Computed values

formula; symmetry; system; theory; remark; result; experiment
HfZrNiIr; F-43m; -; r2SCAN meta-GGA; -; "states at Fermi level with spin-orbit coupling 0.79 per eV per atom; cohesive energy with spin-orbit coupling 6.32 eV/atom"; -
Bi2 Li3 S6 Y1; C2/m, #12; -; r2SCAN shifted to the HSE06 gap; -; "onset of direct absorption at 1 per μm 3.13 eV; calculated onset above band gap 0.53 eV; onset of direct absorption at 10 per μm 3.32 eV; direct absorption at 589 nm 0.00 per μm; efficiency of an ideal solar cell 0.5 μm thick by direct absorption 3.0 %"; -
K3B6O10Br; R3m; -; B3LYP; -; calculated band gap 6.84 eV; -
In1 Mo1 O6 Sr2; P2₁/c, #14; -; r2SCAN+U; -; "shear modulus 70.1 GPa; Young's modulus 183 GPa; Poisson ratio 0.30; density 6.03 g/cm³; hydrostatic bulk modulus 156 GPa; universal anisotropy index 0.08"; -
silver zinc tin sulfide; I4̄2m, #121; nickel atom occupying a tin lattice site (Ni_Sn); r2SCAN with HSE06 band edges; -; "unpaired electrons (charge +1) 3; unpaired electrons (charge 0) 4; unpaired electrons (charge -1) 3"; -
tungstenite (tungsten disulfide); P6₃/mmc, #194; tantalum atom occupying a tungsten lattice site paired with a tungsten vacancy (Ta_W–V_W); HSE06 hybrid DFT; Ta_W–v_W(-3) may not be converged; binding energy (positive if they attract) (Ta_W(-1) + v_W(-2) → Ta_W–v_W(-3)) -0.62 eV; -
ordered SrHf₀.₂₅Zr₀.₇₅O₃; P1̄, #2; calculated at 300 K; r2SCAN meta-GGA; -; "lattice thermal conductivity (a) 3.6 W/(m K); lattice thermal conductivity (b) 3.7 W/(m K); lattice thermal conductivity (c) 3.8 W/(m K)"; -
ordered MnGa₀.₅Al₀.₅; I4/mmm, #139; -; r2SCAN meta-GGA; -; "largest atomic moment 3.32 μB; magnetisation 0.00 T; size of the spin polarisation at Fermi level 0.00 %; lead of parallel spins over the best other order -47 meV per magnetic atom"; -
cubic Laves phase YbCo₂; -; -; r2SCAN meta-GGA; -; "mean phonon frequency (Yb) 98 cm-1; mean phonon frequency (Co) 163 cm-1"; -
Ba2 Ir1 Pt1 Se6; Fm3̄m, #225; -; DFT (PBEsol); doubtful; density of states within about 0.2 eV of the Fermi level 1.083 states/eV per atom; -
Co1 Cu1 Ga1 Ni1; F4̄3m, #216; -; r2SCAN meta-GGA; -; magnetic moment 0.00 μB per atom; -
Cl2 P4 Se1 Si1; P2₁/c, #14; (2 0 5̄) surface; r2SCAN+rVV10; may be polar; surface energy 0.25 J/m²; -
Cu2MoO4; Fddd; N on O's site, in the growth that favours it most; r2SCAN with HSE06 band edges; -; "formation energy with Fermi level at valence band top (charge 0) 2.69 eV; formation energy with Fermi level at valence band top (charge -1) 3.59 eV"; -
ordered GeSiI₀.₅Br₀.₅; P3m1, #156; temperature: 300, bands: hse06, carriers: electrons, doping: 19; strained cells' levels (r2SCAN, without spin-orbit coupling); -; electrons' deformation potential 7.1 eV; -
ordered W₀.₅Mo₀.₅O₃; P2₁/c, #14; -; r2SCAN meta-GGA; -; "hole mass (along b) 3.1 m_e; hole mass (along a) 3.5 m_e; hole mass (normal to the ab plane) 6.7 m_e"; -
Ag13Ga5; Pm; (203) surface; r2SCAN meta-GGA; -; surface energy 0.94 J/m²; -
LiEuPSe4; Ama2; -; r2SCAN+rVV10; -; "mean Bader basin volume (Li) 4.0 Å³; mean Bader basin volume (Eu) 21.5 Å³; mean Bader basin volume (P) 14.6 Å³; mean Bader basin volume (Se) 33.8 Å³"; -
B2 C2 Sm1; P4/mbm, #127; -; r2SCAN meta-GGA; -; "resistivity at 300 K (a) 16 μΩ cm; resistivity at 300 K (c) 17 μΩ cm"; -
Al1 Na3 S3; P2₁/c, #14; -; r2SCAN meta-GGA; -; bulk modulus 29 GPa; -
PbPt electrode on a-HfO₂; -; -; r2SCAN meta-GGA; "a learned potential made the glass; this method failed a lab check: effective work function on HfO₂"; effective work function 4.227 eV; -
CsK2Br3; P-3m1; -; r2SCAN+rVV10 shifted to the HSE06 gap; -; "refractive index at 589 nm (across c) 1.64; refractive index at 589 nm (along c) 1.65"; -
ZnGeTeO6; P312; -; HSE06 hybrid DFT; -; "calculated least direct gap 4.07 eV; calculated band gap with spin-orbit coupling 3.93 eV"; -
CaLaCuSi3; Fmmm; -; r2SCAN meta-GGA; -; "electrons per atom (filled shells, La 5d) 2.3; band centre from the Fermi level (filled shells, La 5d) -2.55 eV; electrons per atom (filled shells, La 4f) 0.2; band centre from the Fermi level (filled shells, La 4f) -2.07 eV; electrons per atom (filled shells, Cu 3d) 9.7; band centre from the Fermi level (filled shells, Cu 3d) -3.77 eV"; -
Co1 Ga3 Ti4; P4/mmm, #123; -; r2SCAN meta-GGA; -; "plasma frequency 3.21 eV; rms Fermi velocity 3.07 ×10⁵ m/s; resistivity times mean free path 15.5 ×10⁻¹⁶ Ω m²; lowest plasma frequency 1.70 eV; highest plasma frequency 3.75 eV; resistivity times mean free path along best axis 11.4 ×10⁻¹⁶ Ω m²"; -
B2 Mg5; Cmmm, #65; -; r2SCAN meta-GGA; -; volume 16.7 Å³ per atom; -
Au2 Nb1 V1; P4/mmm, #123; (110)-plane biaxial strain: -1.5%; HSE03; -; lowest optical phonon at the zone centre (negative if imaginary) 77.55 cm⁻¹; -
zinc metaarsenite; P4₂/mbc, #135; -; r2SCAN meta-GGA; -; "shear modulus 24.6 GPa; Young's modulus 64.7 GPa; Poisson ratio 0.32; density 4.64 g/cm³; hydrostatic bulk modulus 57.3 GPa; universal anisotropy index 3.5"; ZnAs2O4 (leiteite, P21/c): density = 4.62 g/cm³ (single crystal)
Na2AgPmBr6; R3; -; r2SCAN+rVV10; 4f levels left out; "energy above hull 41 meV/atom; density 4.32 g/cm³"; -
Bi2NiO6; Pbcn; -; r2SCAN+U; -; formation energy -1.02 eV per atom; -
potassium dihydrogen phosphate; P1̄, #2; holes; HSE06+SOC; The holes are so heavy that they may hop rather than move in bands, which the calculation assumes; "Seebeck coefficient at 300 K (doping 1e+18 per cm³) 733 μV/K; Seebeck coefficient at 300 K (doping 1e+19 per cm³) 535 μV/K; Seebeck coefficient at 300 K (doping 1e+20 per cm³) 336 μV/K; Seebeck coefficient at 300 K (doping 1e+21 per cm³) 128 μV/K"; -
Al2 As4 Ca3; C2/c, #15; antisite arsenic on the aluminum sublattice (As_Al); r2SCAN with HSE06 band edges; further charges may be stable; "zero phonon line (hole capture at charge -2) 1.06 eV; relaxation energy (hole capture at charge -2) 0.46 eV; mean phonon energy (hole capture at charge -2) 21 meV; lower bound on the Huang Rhys factor (hole capture at charge -2) 22.0; classical barrier to nonradiative capture (hole capture at charge -2) 0.19 eV; emission peak if radiative (hole capture at charge -2) 0.60 eV"; -
La4 Mn5 O22 Si4; C2/m, #12; -; r2SCAN+U shifted to the HSE06 gap; -; "refractive index at long wavelengths 2.02; electronic permittivity 4.09; refractive index at 589 nm 2.10; birefringence at long wavelengths 0.090; birefringence at 589 nm 0.112; onset of direct absorption at 1 per μm 2.93 eV"; -